First-principles data

formula	space group	theory	remark	ΔH_mix relative to La₂Pt₆Ga (C2/m) and La₂Pd₆Ga (C2/m) [meV atom⁻¹]
GaLa₂Pd₂Pt₄	C2, no. 5	rMS-RPBEl	doubtful: it includes the strain energy of another functional's geometry	-11.99